| compound | space group | theory | computed energy gap of the non-polar reference [eV] |
|---|---|---|---|
| Pb5Zr3Ti2O15 | Cmm2 | r²SCAN | 2.56 |
| Bi2FeGaO6 | Cm | r²SCAN+U | 0.85 |
| AgTe2F11 | Ima2 | r²SCAN | 0.47 |